| formula | theory | remark | κ_ph at room temperature [W/m-K] |
|---|---|---|---|
| Co0.65Fe0.23B0.06Zr0.06 amorphous alloy | r2SCAN meta-GGA | a learned potential made the glass; this method failed its lab check | 0.90 |